GaNiCa (space group P4/nmm) was studied in r2SCAN meta-GGA, where its conventional cell volume (Z = 2) equals 119.0 Å³. cubic Laves phase Ru₂La was studied in optB86b-vdW, where its conventional cell volume equals 448.8 Å³, its number of formula units Z equals 8 and its volume per atom equals 18.70 Å³.